First-principles data

Crystal	Symmetry	Functional	Total magnetic moment per atom [Bohr magnetons per atom]
monoclinic Ba2PuNbO6	C2/m	DFT (r2SCAN)	0.50